compound, space group, method, rms atomic displacement of copper per Cartesian direction at 0 K [angstrom], rms atomic displacement of arsenic per Cartesian direction at 0 K [angstrom]
Cu₂As, "P4/nmm, tetragonal", r²SCAN, 0.051, 0.043